{"compound": "SrMn2As2", "space_group": "P-3m1, #164", "method": "r2SCAN+rVV10", "unit cell volume (5 atoms) [Å³]": 114.4}
{"compound": "B7N2P5", "space_group": "I-4m2, #119", "method": "LAK", "unit cell volume [Å³]": 283.4, "number of formula units Z": 2}
{"compound": "MgNi2O3", "space_group": "C2/c, #15", "method": "DFT-HSE06", "remark": "not the ground state", "conventional cell volume [Å³]": 220.8, "number of atoms in the cell": 24, "volume per atom [Å³]": 9.201}
{"compound": "Ca4PSbO", "space_group": "I4mm", "method": "DFT-PBE", "unit cell volume (14 atoms) [Å³]": 339.6, "volume per atom [Å³]": 24.26}
{"compound": "AuSbAs", "space_group": "P213, #198", "method": "DFT-HSE06", "unit cell volume [Å³]": 270.6, "number of formula units Z": 4, "volume per atom [Å³]": 22.55}
{"compound": "Al2NP", "space_group": "Pmc21", "method": "DFT-PBEsol", "volume of the conventional unit cell [Å³]": 117.8, "number of formula units Z": 2}
{"compound": "CuSe", "space_group": "P-3m1, #164", "method": "r2SCAN+rVV10", "unit cell volume (Z = 2) [Å³]": 78.24}
{"compound": "CdHgZnS3", "space_group": "Imm2, #44", "method": "DFT (LDA)", "conventional cell volume [Å³]": 268.3, "number of formula units Z": 2, "volume per atom [Å³]": 22.36}
{"compound": "InGaP2", "space_group": "P3m1", "method": "MACE-MPA-0+D3(BJ) (machine-learned potential)", "unit cell volume [Å³]": 92.35, "number of atoms in the cell": 4}
{"compound": "SrSe2", "space_group": "C2/c", "method": "optB88-vdW", "conventional cell volume (12 atoms) [Å³]": 351.6}
{"compound": "3R-WS2", "method": "rev-vdW-DF2", "conventional cell volume (hexagonal axes) [Å³]": 161.6, "number of atoms in the cell": 9}
{"compound": "Cs2CuAl3F12", "space_group": "R-3m, #166", "method": "DFT-r2SCAN", "cell volume (hexagonal axes) [Å³]": 769.5, "number of atoms in the cell": 54, "volume per atom [Å³]": 14.25}
{"compound": "Sr2TiCoO6", "space_group": "P4/mmm", "method": "MACE-MPA-0 (machine-learned potential)", "unit cell volume (Z = 1) [Å³]": 118.8, "volume per atom [Å³]": 11.88}
{"compound": "HfMnAl", "space_group": "Amm2, #38", "method": "DFT-r2SCAN", "unit cell volume [Å³]": 397.0, "number of formula units Z": 8, "volume per atom [Å³]": 16.54}
{"compound": "InGa4PSb4", "space_group": "R3m, #160", "method": "DFT-r2SCAN", "unit cell volume (hexagonal axes, 30 atoms) [Å³]": 849.8, "volume per atom [Å³]": 28.33}
{"compound": "Pb2TiSnO6", "space_group": "P4/mmm, #123", "method": "PET-MAD-S 1.6 (machine-learned potential)", "volume of the unit cell [Å³]": 129.0, "number of formula units Z": 1}
{"compound": "Sr2Hf3O8", "space_group": "C2/m", "method": "DFT-HSE06", "unit cell volume (Z = 2) [Å³]": 394.9}
{"compound": "WAu4", "space_group": "I4/m, #87", "method": "DFT-r2SCAN", "unit-cell volume (Z = 2) [Å³]": 170.4, "volume per atom [Å³]": 17.04}
{"compound": "MgAu2ZnAl", "space_group": "P3m1, #156", "method": "DFT-r2SCAN", "volume of the conventional unit cell [Å³]": 89.94, "number of formula units Z": 1, "volume per atom [Å³]": 17.99}
{"compound": "Fe2P2O7", "space_group": "P-1, #2", "method": "DFT-r2SCAN", "conventional cell volume [Å³]": 122.9, "number of formula units Z": 1, "volume per atom [Å³]": 11.17}
{"compound": "Fe2Ga2Te5", "space_group": "Pmmn, #59", "method": "r2SCAN+rVV10", "volume of the conventional unit cell (18 atoms) [Å³]": 525.8}
{"compound": "SmLuCl6", "space_group": "P-6, #174", "method": "DFT-PBEsol", "unit cell volume (Z = 1) [Å³]": 184.8, "volume per atom [Å³]": 23.10}
{"compound": "Y2PdGe", "space_group": "P21/m, #11", "method": "DFT-r2SCAN", "cell volume V (Z = 2) [Å³]": 184.1}
{"compound": "C15 HfV2", "method": "DFT-r2SCAN", "cell volume [Å³]": 403.7, "number of atoms in the cell": 24, "volume per atom [Å³]": 16.82}